Calculated properties

AgCrNpO6 (P-31c, no. 163) / DFT (r2SCAN) / spontaneous magnetization: 0.21 T / spin polarisation P(E_F): 100 %
HfTaW4 (F-43m, no. 216) / DFT (r2SCAN) / mean Bader effective charge Q_B of Hf: 1.60 e / mean Bader effective charge Q_B of Ta: 0.96 e / mean Bader effective charge Q_B of W: -0.64 e
CuAlSeS (Pna2_1, no. 33), (010) surface plane / DFT (r2SCAN) / specific surface energy: 0.50 J/m2
CsLiThSe3 (Cmcm) / r²SCAN+rVV10 / principal EFG component V_zz at the Cs site: 4.96 ×10²¹ V/m² / Cs quadrupolar asymmetry parameter η_Q: 0.07 / modulus of the cesium nuclear quadrupole coupling e²Qq/h: 0.411 MHz / highest nuclear quadrupole resonance frequency of cesium: 0.088 MHz / principal EFG component V_zz at the Li site: -0.051 ×10²¹ V/m² / Li quadrupolar asymmetry parameter η_Q: 0.92
Zn3InAlO6 (R3m) / DFT (r2SCAN) / linear pressure coefficient of E_g: 16.0 meV/GPa / computed band-gap deformation potential dE_g/d ln V: -2.74 eV / computed direct band gap deformation potential ∂E_g,dir/∂ln V: -2.74 eV / incompressibility K: 171 GPa
CsCu2TaSe4 (Ama2, no. 40), temperature: 300, mass of: Cs, mass: 39.1 / Boltzmann equation in r²SCAN, with Cs's mass set to 39.1 / orientation-averaged phonon thermal conductivity at room temperature from the Boltzmann transport equation using r²SCAN and a modified mass for one element: 0.80 W m⁻¹ K⁻¹ / lattice thermal conductivity along the most conductive direction at room temperature (BTE, r2SCAN, atomic mass of one element changed): 1.48 W m⁻¹ K⁻¹ / lowest directional κ_L at room temperature (r2SCAN, phonon BTE, mass of one element altered): 0.26 W m⁻¹ K⁻¹ / κ_lat anisotropy ratio (max/min) at room temperature from the r2SCAN phonon BTE with mass substitution on a single element: 5.64 / isotopically pure average lattice thermal conductivity at room temperature (r2SCAN, BTE, one element's mass changed): 0.81 W m⁻¹ K⁻¹ / mean phonon Γ/ω at room temperature (r2SCAN BTE, atomic mass of one species altered): 2.99 %
Sr2OsO5 (Pnma) / DFT (r2SCAN) / net magnetization: 0.00 μB/atom
P4/mmm TiAl(001) on Pna21 BiInO3(100) / r²SCAN+rVV10 with HSE06 band edges (remark: this method failed a lab check: a barrier's change between two metals on one substrate) / Schottky barrier height for holes: 1.90 eV
Sr2FeAuS4 (Pccm, no. 49) / DFT (r2SCAN) / net magnetization: 0.00 μB/atom
Sr2ZnIn3 (Cm, no. 8) / DFT (r2SCAN) / Drude plasma energy ħΩ_p: 3.26 eV / rms electron group velocity at E_F: 6.02 ×10⁵ m/s / ρλ: 28.9 ×10⁻¹⁶ Ω m² / smallest intraband plasma frequency: 2.87 eV / largest principal value of ω_p: 3.69 eV / figure of merit ρλ along the optimal transport axis: 23.5 ×10⁻¹⁶ Ω m²
Ir4Ga8B (I4_1/acd, no. 142) / DFT (r2SCAN) / net magnetization: 0.00 μB/atom
BeGeN2 (Pna2_1, no. 33) / hybrid DFT (HSE06) / high-frequency relative permittivity: 4.79 / n: 2.19 / linear birefringence: 0.049 / electronic zero-frequency reflectivity R(0): 0.139 / electronic polarizability: 4.90 Å³ per formula unit
ScPdSn2 (I4/mmm) / DFT (r2SCAN) / principal EFG component V_zz at the Sc site: 0.05 ×10²¹ V/m² / Sc quadrupolar asymmetry parameter η_Q: 0.00 / modulus of the scandium nuclear quadrupole coupling e²Qq/h: 0.275 MHz / highest nuclear quadrupole resonance frequency of scandium: 0.059 MHz / principal EFG component V_zz at the Pd site: 1.90 ×10²¹ V/m² / Pd quadrupolar asymmetry parameter η_Q: 0.00
LuCrF6 (Fm-3m, no. 225) / r²SCAN+U / computed energy band gap: 4.24 eV
CdZnTeSe (Cc) / r²SCAN+rVV10 and r²SCAN (remark: signs depend on the cell's orientation) / piezoelectric stress coefficient e31: -0.07 C m⁻² / piezoelectric stress coefficient e32: 0.08 C m⁻² / piezoelectric stress coefficient e33: 0.00 C m⁻² / piezoelectric stress coefficient e35: 0.02 C m⁻²
AgCuCl6 (P-1) / r²SCAN+rVV10 / E_f: -0.51 eV atom⁻¹